We ran DFT-r2SCAN on Ti4NbCo3 [Pmmm] and found that its field gradient Vzz (Nb) is 4.76 ×10²¹ V/m², its field gradient's asymmetry (Nb) is 0.61, its quadrupole coupling size (Nb) is 36.9 MHz and its highest NQR line (Nb) is 5.95 MHz.
We ran DFT-r2SCAN on Li2BaMg2Si2 [R-3m] and found that its field gradient Vzz (Li) is 0.27 ×10²¹ V/m², its field gradient's asymmetry (Li) is 0.00, its quadrupole coupling size (Li) is 0.262 MHz, its highest NQR line (Li) is 0.131 MHz, its field gradient Vzz (Ba) is -6.44 ×10²¹ V/m² and its field gradient's asymmetry (Ba) is 0.00.
When Ba4Ru3NbO12 [R-3m] is calculated with DFT-r2SCAN, the field gradient Vzz (Nb) is 2.32 ×10²¹ V/m², the field gradient's asymmetry (Nb) is 0.00, the quadrupole coupling size (Nb) is 18.0 MHz and the highest NQR line (Nb) is 2.99 MHz.
When La8RuAg2N [P-1] is calculated with DFT-r2SCAN, the field gradient Vzz (N) is 1.82 ×10²¹ V/m², the field gradient's asymmetry (N) is 0.83, the quadrupole coupling size (N) is 0.897 MHz and the highest NQR line (N) is 0.860 MHz.
When Tl9InTe6 [I4/m] is calculated with r2SCAN+rVV10, the field gradient Vzz (In) is -8.57 ×10²¹ V/m², the field gradient's asymmetry (In) is 0.00, the quadrupole coupling size (In) is 160 MHz and the highest NQR line (In) is 26.7 MHz.
We ran r2SCAN+rVV10 on PtGeS3 [C2/m] and found that its field gradient Vzz (Ge) is -2.57 ×10²¹ V/m², its field gradient's asymmetry (Ge) is 0.32, its quadrupole coupling size (Ge) is 12.2 MHz and its highest NQR line (Ge) is 2.02 MHz.
We ran DFT-r2SCAN on Ba2Ca3Sn4 [P21/c] and found that its field gradient Vzz (Ba) is 8.05 ×10²¹ V/m², its field gradient's asymmetry (Ba) is 0.73, its quadrupole coupling size (Ba) is 46.0 MHz and its highest NQR line (Ba) is 24.9 MHz.
When Ca2IrC2 [P-3m1] is calculated with DFT-r2SCAN, the field gradient Vzz (Ca) is 3.40 ×10²¹ V/m², the field gradient's asymmetry (Ca) is 0.00, the quadrupole coupling size (Ca) is 3.35 MHz, the highest NQR line (Ca) is 0.719 MHz and the field gradient's asymmetry (C) is 0.00.